Simulation summary

SrNiRhP2 [I-4m2] / r2SCAN / field gradient Vzz (Sr): -1.67 ×10²¹ V/m² / field gradient's asymmetry (Sr): 0.00 / quadrupole coupling size (Sr): 12.3 MHz / highest NQR line (Sr): 2.05 MHz / field gradient Vzz (Ni): 2.21 ×10²¹ V/m² / field gradient's asymmetry (Ni): 0.00
Ba2Mn(HPO4)2(H2PO4)2 [P21/c] / r²SCAN+U / field gradient Vzz (Ba): -7.03 ×10²¹ V/m² / field gradient's asymmetry (Ba): 0.90 / quadrupole coupling size (Ba): 40.1 MHz / highest NQR line (Ba): 22.6 MHz / field gradient Vzz (Mn): -2.56 ×10²¹ V/m² / field gradient's asymmetry (Mn): 0.23
LaRuSn [Pnma] / r2SCAN / field gradient Vzz (La): 5.20 ×10²¹ V/m² / field gradient's asymmetry (La): 0.00 / quadrupole coupling size (La): 25.9 MHz / highest NQR line (La): 5.55 MHz / field gradient Vzz (Ru): 7.79 ×10²¹ V/m² / field gradient's asymmetry (Ru): 0.27
BaLa4S6 [Cmcm] / r²SCAN+rVV10 / field gradient Vzz (Ba): 8.34 ×10²¹ V/m² / field gradient's asymmetry (Ba): 0.34 / quadrupole coupling size (Ba): 47.6 MHz / highest NQR line (Ba): 24.2 MHz
Zr5Al2Sb [I4/mcm] / r2SCAN / field gradient Vzz (Al): -1.29 ×10²¹ V/m² / field gradient's asymmetry (Al): 0.55 / quadrupole coupling size (Al): 4.58 MHz / highest NQR line (Al): 1.30 MHz / field gradient Vzz (Sb): 2.12 ×10²¹ V/m² / field gradient's asymmetry (Sb): 0.00
TmRuGa3 [Pm-3m] / r2SCAN / field gradient Vzz (Ru): 2.84 ×10²¹ V/m² / field gradient's asymmetry (Ru): 0.00 / quadrupole coupling size (Ru): 31.6 MHz / highest NQR line (Ru): 9.49 MHz
CaYCuS3 [P21/m] / r2SCAN / field gradient Vzz (Cu): 1.51 ×10²¹ V/m² / field gradient's asymmetry (Cu): 0.48 / quadrupole coupling size (Cu): 8.02 MHz / highest NQR line (Cu): 4.16 MHz
MgHf2ZrN4 [Imma] / r2SCAN / field gradient Vzz (Mg): -0.10 ×10²¹ V/m² / field gradient's asymmetry (Mg): 0.04 / quadrupole coupling size (Mg): 0.501 MHz / highest NQR line (Mg): 0.150 MHz / field gradient Vzz (Zr): 0.65 ×10²¹ V/m² / field gradient's asymmetry (Zr): 0.32
BaVOF4 [Pca21] / r²SCAN+U / field gradient Vzz (Ba): 2.81 ×10²¹ V/m² / field gradient's asymmetry (Ba): 0.43 / quadrupole coupling size (Ba): 16.0 MHz / highest NQR line (Ba): 8.26 MHz / field gradient Vzz (V): 3.89 ×10²¹ V/m² / field gradient's asymmetry (V): 0.22
MnNpBr6 [R-3] / r²SCAN+U / field gradient Vzz (Mn): -0.151 ×10²¹ V/m² / field gradient's asymmetry (Mn): 0.00 / quadrupole coupling size (Mn): 1.20 MHz / highest NQR line (Mn): 0.360 MHz / field gradient Vzz (Br): 19.0 ×10²¹ V/m² / field gradient's asymmetry (Br): 0.41
BaSbAs [Amm2] / r²SCAN+rVV10 / field gradient Vzz (Ba): -2.63 ×10²¹ V/m² / field gradient's asymmetry (Ba): 0.53 / quadrupole coupling size (Ba): 15.0 MHz / highest NQR line (Ba): 7.84 MHz / field gradient Vzz (As): 26.4 ×10²¹ V/m² / field gradient's asymmetry (As): 0.46
HfZrNi [Fmmm] / r2SCAN / field gradient Vzz (Hf): -11.6 ×10²¹ V/m² / field gradient's asymmetry (Hf): 0.08 / quadrupole coupling size (Hf): 948 MHz / highest NQR line (Hf): 203 MHz / field gradient Vzz (Zr): -10.6 ×10²¹ V/m² / field gradient's asymmetry (Zr): 0.80
FeP2O7 [C2/m] / r²SCAN+U / field gradient Vzz (Fe): -1.52 ×10²¹ V/m² / field gradient's asymmetry (Fe): 0.45
Ni8Pt2Si [C2/m] / r2SCAN / field gradient Vzz (Si): 0.58 ×10²¹ V/m² / field gradient's asymmetry (Si): 0.86
antiperovskite Mn3IrN / r2SCAN / field gradient Vzz (Mn): -3.70 ×10²¹ V/m² / field gradient's asymmetry (Mn): 0.00 / quadrupole coupling size (Mn): 29.5 MHz / highest NQR line (Mn): 8.85 MHz / field gradient Vzz (N): -0.12 ×10²¹ V/m² / field gradient's asymmetry (N): 0.00
MoFeB [Pnma] / r2SCAN / field gradient Vzz (Mo): 2.80 ×10²¹ V/m² / field gradient's asymmetry (Mo): 0.69 / quadrupole coupling size (Mo): 1.49 MHz / highest NQR line (Mo): 0.414 MHz / field gradient Vzz (Fe): -0.89 ×10²¹ V/m² / field gradient's asymmetry (Fe): 0.53
CuMg14FeO16 [Pmmm] / r²SCAN+U / field gradient Vzz (Cu): 9.99 ×10²¹ V/m² / field gradient's asymmetry (Cu): 0.65 / quadrupole coupling size (Cu): 53.1 MHz / highest NQR line (Cu): 28.4 MHz / field gradient Vzz (Fe): 9.31 ×10²¹ V/m² / field gradient's asymmetry (Fe): 0.15
FrIrCl6 [R-3m] / r²SCAN+rVV10 / field gradient Vzz (Fr): 8.46 ×10²¹ V/m² / field gradient's asymmetry (Fr): 0.00 / field gradient Vzz (Cl): 21.3 ×10²¹ V/m² / field gradient's asymmetry (Cl): 0.09 / quadrupole coupling size (Cl): 42.1 MHz / highest NQR line (Cl): 21.1 MHz
YAu2ZnAl2 [P-3m1] / r2SCAN / field gradient Vzz (Al): 2.05 ×10²¹ V/m² / field gradient's asymmetry (Al): 0.00 / quadrupole coupling size (Al): 7.25 MHz / highest NQR line (Al): 2.17 MHz
Al2TiBr8 [C2/c] / r²SCAN+U+rVV10 / field gradient Vzz (Al): -1.41 ×10²¹ V/m² / field gradient's asymmetry (Al): 0.29 / quadrupole coupling size (Al): 5.00 MHz / highest NQR line (Al): 1.48 MHz / field gradient Vzz (Ti): 4.46 ×10²¹ V/m² / field gradient's asymmetry (Ti): 0.47
KMg2(HPO4)(PO4)·15H2O [P1] / r²SCAN+rVV10 / field gradient Vzz (K): 1.38 ×10²¹ V/m² / field gradient's asymmetry (K): 0.70 / quadrupole coupling size (K): 2.01 MHz / highest NQR line (K): 1.09 MHz
Zn2GaSbO6 [R3] / r2SCAN / field gradient Vzz (Ga): 0.78 ×10²¹ V/m² / field gradient's asymmetry (Ga): 0.00 / quadrupole coupling size (Ga): 3.24 MHz / highest NQR line (Ga): 1.62 MHz / field gradient Vzz (Sb): 0.49 ×10²¹ V/m² / field gradient's asymmetry (Sb): 0.00
Ca2AgOsO6 [R3] / r2SCAN / field gradient Vzz (Ag): 7.55 ×10²¹ V/m² / field gradient's asymmetry (Ag): 0.00
MgZrAl2 [P4/mmm] / r2SCAN / field gradient Vzz (Mg): 1.38 ×10²¹ V/m² / field gradient's asymmetry (Mg): 0.00 / quadrupole coupling size (Mg): 6.66 MHz / highest NQR line (Mg): 2.00 MHz / field gradient Vzz (Zr): -0.62 ×10²¹ V/m² / field gradient's asymmetry (Zr): 0.00
Nd5Ge3C [P63/mcm] / r2SCAN / field gradient Vzz (Ge): 10.1 ×10²¹ V/m² / field gradient's asymmetry (Ge): 0.14 / quadrupole coupling size (Ge): 47.8 MHz / highest NQR line (Ge): 7.95 MHz / field gradient Vzz (C): -1.25 ×10²¹ V/m² / field gradient's asymmetry (C): 0.00
Li2CeCu2S4 [C2/m] / r2SCAN / field gradient Vzz (Li): 0.179 ×10²¹ V/m² / field gradient's asymmetry (Li): 0.21 / quadrupole coupling size (Li): 0.173 MHz / highest NQR line (Li): 0.087 MHz / field gradient Vzz (Cu): 0.54 ×10²¹ V/m² / field gradient's asymmetry (Cu): 0.28
SmCrTeO6 [P-31c] / r²SCAN+U / field gradient Vzz (O): 9.65 ×10²¹ V/m² / field gradient's asymmetry (O): 0.65 / quadrupole coupling size (O): 5.98 MHz / highest NQR line (O): 1.68 MHz
Pb2TeO6 [P-31c] / r2SCAN / field gradient Vzz (Te): 2.92 ×10²¹ V/m² / field gradient's asymmetry (Te): 0.00 / field gradient Vzz (O): -10.7 ×10²¹ V/m² / field gradient's asymmetry (O): 0.89 / quadrupole coupling size (O): 6.65 MHz / highest NQR line (O): 1.79 MHz
RbLi4Ag3Cl12 [Im-3] / r2SCAN / field gradient Vzz (Rb): 0.00 ×10²¹ V/m² / field gradient Vzz (Li): 0.02 ×10²¹ V/m² / field gradient Vzz (Ag): -2.30 ×10²¹ V/m² / field gradient's asymmetry (Ag): 0.52 / field gradient Vzz (Cl): 17.2 ×10²¹ V/m² / field gradient's asymmetry (Cl): 0.35
RbAgCeBr5 [C2/c] / r²SCAN+U / field gradient Vzz (Rb): 3.64 ×10²¹ V/m² / field gradient's asymmetry (Rb): 0.58 / quadrupole coupling size (Rb): 11.7 MHz / highest NQR line (Rb): 6.19 MHz / field gradient Vzz (Ag): -2.68 ×10²¹ V/m² / field gradient's asymmetry (Ag): 0.78
FeSi64 [P-43m] / r2SCAN / field gradient Vzz (Fe): 0.011 ×10²¹ V/m² / field gradient's asymmetry (Fe): 0.00
Ba2CuAgAs2 [P-6m2] / r²SCAN+rVV10 / field gradient Vzz (Ba): -3.80 ×10²¹ V/m² / field gradient's asymmetry (Ba): 0.00 / quadrupole coupling size (Ba): 21.7 MHz / highest NQR line (Ba): 10.9 MHz / field gradient Vzz (Cu): 9.36 ×10²¹ V/m² / field gradient's asymmetry (Cu): 0.00